First-principles data

| compound | symmetry | system | functional | remark | result |
|---|---|---|---|---|---|
| LaZn₁₁Al | C2/m | - | DFT (r2SCAN) | - | width of hyperbolic range 0.00 eV; mean interband ε2 from 800 to 2500 nm 44 |
| ordered Cd₀.₅Zn₀.₅Se | P3m1 | vacant Zn site (VZn) | hybrid DFT (HSE06) | further charges may be stable | transition level above valence band (+2/0) 0.25 eV; transition level below conduction band (+2/0) 1.51 eV; transition level above valence band (0/-2) 0.61 eV; transition level below conduction band (0/-2) 1.15 eV |
| Mg₃Rh₂Ga₃ | Cmcm | - | DFT (r2SCAN) | - | interband ε2 (0.5 eV) 107; interband ε2 (0.75 eV) 57; interband ε2 (1 eV) 39; interband ε2 (1.25 eV) 30; interband ε2 (1.5 eV) 19; interband ε2 (2 eV) 14 |
| C₁₁H₂₀Cl₃NO₃ | P2₁ | - | r²SCAN+rVV10 | - | mean Bader charge (C) 0.30 e; mean Bader charge (H) 0.10 e; mean Bader charge (O) -1.24 e; mean Bader charge (N) -1.10 e; mean Bader charge (Cl) -0.18 e |